Calculations on RhIr3GeSi3 in Pm, no. 6 (spin-restricted) with r2SCAN yield a shear modulus of elasticity of 87 GPa and a Young's modulus (Y) of 229 GPa.